{"compound": "NbNi2Al", "space_group": "P4/mmm", "method": "SevenNet-0 (machine-learned potential)", "unit cell volume [Å³]": 52.35, "number of atoms in the cell": 4}
{"compound": "Mg2SiO4", "space_group": "Fd-3m", "method": "PET-OMAD-S (machine-learned potential)", "unit cell volume [Å³]": 528.8, "number of formula units Z": 8}
{"compound": "Ni2ScGe2", "space_group": "I4/mmm", "method": "AM05", "unit cell volume [Å³]": 146.9, "number of formula units Z": 2, "volume per atom [Å³]": 14.69}
{"compound": "AlGa3Sb3As", "space_group": "Pm", "method": "DFT (PBEsol)", "unit cell volume [Å³]": 216.9, "number of formula units Z": 1}